## CuCo2IrTe6 (P-31m)
r2SCAN meta-GGA results
unit cell volume (10 atoms): 220.3 Å³

## AlVSi2S2 (P4mm, no. 99)
DFT (PBE) results
unit cell volume (6 atoms): 89.38 Å³
volume per atom: 14.90 Å³

## HgSc2SeTe3 (P1)
DFT (PBEsol) results
unit cell volume: 232.2 Å³
number of atoms in the cell: 7
volume per atom: 33.17 Å³

## Sc3PtZn2 (P-3m1, no. 164)
SOGGA11 results
unit cell volume (Z = 1): 114.4 Å³

## Li4AsH (I41/a, no. 88)
PET-MAD-S 1.6 (machine-learned potential) results
unit cell volume (Z = 4): 366.0 Å³

## ScZr2N3 (I4/mmm, no. 139)
r2SCAN meta-GGA results
unit cell volume: 141.8 Å³
number of formula units Z: 2

## In3Al3N2As4 (P3m1, no. 156)
DFT (PBEsol) results
unit cell volume: 249.5 Å³
number of atoms in the cell: 12
volume per atom: 20.79 Å³

## Nb4VC2N3 (Cm, no. 8)
DFT (PBEsol) results
unit cell volume: 207.3 Å³
number of atoms in the cell: 20

## SnGe7 (P-43m, no. 215)
MACE-MPA-0 (machine-learned potential) results
unit cell volume: 197.5 Å³
number of atoms in the cell: 8

## Rb2HfIBr5 (I4mm)
vdW-DF3-opt1 results
unit cell volume: 608.0 Å³
number of formula units Z: 2

## LaZnAl2Si (Fmm2, no. 42)
r2SCAN+SOC results
unit cell volume: 387.4 Å³
number of formula units Z: 4
volume per atom: 19.37 Å³

## TiO2-II (Pbcn)
r2SCAN meta-GGA results
unit cell volume: 123.2 Å³
number of atoms in the cell: 12
volume per atom: 10.27 Å³

## Ti2W (I4/mmm, no. 139)
PET-OMAD-S (machine-learned potential) results
unit cell volume (Z = 2): 96.27 Å³

## LiAgGeO2 (Cm, no. 8)
r2SCAN meta-GGA results
unit cell volume: 1702 Å³
number of formula units Z: 30

## PbTi2ZrS6 (P4/mmm)
DFT (PBE) results
unit cell volume (Z = 1): 202.7 Å³

## GaGe3Sb (Imma)
r2SCAN+rVV10 results
unit cell volume: 501.2 Å³
number of formula units Z: 4
volume per atom: 25.06 Å³

## CoNi5Ti (I4mm, no. 107)
DFT (PBEsol) results
unit cell volume: 154.1 Å³
number of formula units Z: 2

## Li3Mg (Fm-3m, no. 225)
DFT-LDA results
unit cell volume: 302.7 Å³
number of formula units Z: 4
volume per atom: 18.92 Å³

## RbMn2CrO6 (C2/m, no. 12)
r2SCAN meta-GGA results
unit cell volume: 478.8 Å³
number of atoms in the cell: 40

## Cs2Y2S3O (Pm, no. 6)
r2SCAN meta-GGA results
unit cell volume (Z = 1): 215.4 Å³

## YNi2Cu4 (I4/mmm, no. 139)
DFT (PBEsol) results
unit cell volume: 183.2 Å³
number of atoms in the cell: 14

## Sc2NiIn (P4/mmm, no. 123)
r2SCAN meta-GGA results
unit cell volume (4 atoms): 75.77 Å³
volume per atom: 18.94 Å³

## Ru4GeSi3 (R3, no. 146)
SevenNet-l3i5 (machine-learned potential) results
unit cell volume (hexagonal axes, 24 atoms): 328.9 Å³

## Ta8Se7S7 (R3, no. 146)
r2SCAN+rVV10 results
unit cell volume (hexagonal axes, 66 atoms): 1282 Å³

## YLu2F3Br6 (C2/m)
r2SCAN+D3(BJ) results
unit cell volume: 665.1 Å³
number of formula units Z: 2

## AgCd2GaSe4 (Cm, no. 8)
SevenNet-0 (machine-learned potential) results
unit cell volume (16 atoms): 448.1 Å³
volume per atom: 28.00 Å³

## MgCdS2 (C2/m)
r2SCAN meta-GGA results
unit cell volume: 304.8 Å³
number of formula units Z: 4

## HgIn2Te2 (Ibam, no. 72)
r2SCAN meta-GGA results
unit cell volume (20 atoms): 686.0 Å³

## InAlN2 (P3m1, no. 156)
PET-OMAD-S (machine-learned potential) results
unit cell volume: 51.68 Å³
number of formula units Z: 1

## cobalt carbodiimide (P63/mmc, no. 194)
rMS-RPBEl results
unit cell volume (8 atoms): 72.83 Å³

## CuAg3Au3In5 (P3m1, no. 156)
r2SCAN meta-GGA results
unit cell volume (12 atoms): 260.1 Å³

## Cr2Pd2AgAu3 (Fmmm, no. 69)
SevenNet-l3i5 (machine-learned potential) results
unit cell volume: 537.3 Å³
number of atoms in the cell: 32